DFT (PBEsol) gives ordered InAl0.5Ga0.5AsBi (space group Pmm2) (1 + 1 superlattice) a Ga–neighbour distance averaged over the 4 closest atoms of 2.625 angstrom.